Simulation summary

Crystal & Symmetry & Functional & Result \\
\hline
tetragonal TaAlAgLaO$_{6}$ & No. 129 & DFT-r2SCAN & unit cell volume (20 atoms) 231.4 Å³ \\
MgTiNb$_7$Ge$_4$C$_6$ & Pm & DFT-r2SCAN & volume of the conventional unit cell (19 atoms) 275.1 Å³; volume per atom 14.48 Å³ \\
orthorhombic CuY$_{2}$Ge$_{3}$ & No. 69 & DFT-PBEsol & volume of the unit cell 925.9 Å³; number of atoms in the cell 48 \\
rhombohedral InNaS$_{2}$ & No. 166 & DFT-r2SCAN & unit cell volume (hexagonal axes, Z = 3) 251.9 Å³ \\
monoclinic CdBa$_{2}$Br$_{6}$ & No. 14 & r2SCAN+rVV10 & unit cell volume (Z = 2) 588.2 Å³ \\
monoclinic AlMg$_{4}$Ir$_{4}$B & No. 12 & DFT-r2SCAN & cell volume V (Z = 2) 313.7 Å³ \\
trigonal Ga$_{4}$ZnAs$_{4}$Te & No. 164 & r2SCAN+rVV10 & unit cell volume 470.0 Å³; number of formula units Z 2 \\
monoclinic SnGeS$_{3}$ & No. 14 & optB86b-vdW & unit cell volume (20 atoms) 486.0 Å³ \\